Formula, Symmetry, System, Functional, Remark, Surface EA (HSE06) [eV], Ionization energy of the lowest-energy surface (HSE06) [eV]
MgRb2O2, "I-42d, No. 122", (100) facet, "HSE06, as a correction to r2SCAN", from the mean of two faces 1.9 eV apart; a learned potential puts a cut that couldn't be used 0.20 J/m² lower; the crystal distorts in a learned potential, -0.21, 2.98